Calculated properties

Compound  Symmetry  Case  Functional  Remark  Result
SrTiN₂  P4/nmm  interstitial Ti (Tiᵢ), at the chemical potential limit most favorable to the defect  r2SCAN with HSE06 band edges  further charges may be stable  formation energy with Fermi level at valence band top (charge +1) 2.44 eV; formation energy with Fermi level at valence band top (charge 0) 4.39 eV
HoCuS₂  Pnma  substitutional Mg impurity at the Ho site (Mg_Ho), at the chemical potential limit most favorable to the defect  r2SCAN with HSE06 band edges  further charges may be stable  formation energy with Fermi level at valence band top (charge +1) 1.87 eV; formation energy with Fermi level at valence band top (charge -1) 1.29 eV